| Crystal | Method | Valence band offset E$_{v}$(ZnTe) − E$_{v}$(CdGeAs$_{2}$) [eV] | Conduction band offset E$_{c}$(ZnTe) − E$_{c}$(CdGeAs$_{2}$) [eV] |
|---|---|---|---|
| F-43m ZnTe(110) on I-42d CdGeAs2(101) | r2SCAN+rVV10 with HSE06 band edges | -0.219 | 1.36 |